Simulation summary

Co1 Mn2 S4 (C2/m) by DFT-r2SCAN -> ΔE_hull 89 meV/atom, cohesive energy 4.03 eV per atom, density of states at the Fermi level 0.38 per eV per atom, γ_band 6.23 mJ/(mol K²), crystal density 4.28 g cm⁻³
Sr4UN4 (C2/m) by r2SCAN+rVV10 -> ΔE_hull 30 meV/atom, cohesive energy 4.83 eV per atom, density of states at the Fermi level 0.19 per eV per atom, γ_band 4.05 mJ/(mol K²), crystal density 5.27 g cm⁻³, SOC-corrected formation energy -1.191 eV per atom